compound & space group & case & method & result \\
\hline
tetragonal Mg6CoVO8 (magnesium cobalt vanadium oxide) & P4/mmm & - & r2SCAN+U & energy above the convex hull 71 meV per atom; mass per unit volume 4.20 g/cc \\
normal spinel TiMg2O4 & - & Nb on the Ti site (Nb_Ti) & DFT-HSE06 & E(+/0) - E_VBM 4.80 eV; E_CBM - E(+/0) 1.50 eV; E(0/-) - E_VBM 5.88 eV; E_CBM - E(0/-) 0.42 eV \\